Computed values

Ru₆Al₄SiGe [C2/m, No. 12] was studied in TM, where its cell volume V equals 313.1 Å³ and its number of formula units Z equals 2.
Within vdW-DF-C09, ZnNbF6 [Fm-3m] is found to have a cell volume V of 502.6 Å³ and a number of formula units Z of 4.
Within rigid-ion Morse (force field), Sr₃SnTi₂O₉ [P4/mmm, No. 123] is found to have a cell volume V of 188.2 Å³ and a number of formula units Z of 1.
Zr₃Nb₃Ir₂ [Pmm2, No. 25] was studied in SevenNet-0 (machine-learned potential), where its cell volume V (Z = 1) equals 148.2 Å³.
Within PET-OMAD-S+D3(BJ) (machine-learned potential), Cd₂ZnTe₃ [Imm2, No. 44] is found to have a cell volume V (Z = 2) of 370.0 Å³.
Li4SrSb2 [R-3m] was studied in PET-MAD-S 1.6 (machine-learned potential), where its cell volume V (hexagonal axes, Z = 3) equals 487.8 Å³.
Within PBE+D3(BJ), Ti₂Pd₃AlCl₂ [I4̄m2, No. 119] is found to have a cell volume V (16 atoms) of 293.0 Å³.
ZnIn₂GeN₄ [I4̄2m, No. 121] was studied in r²SCAN+rVV10, where its cell volume V equals 212.5 Å³ and its number of atoms in the cell equals 16.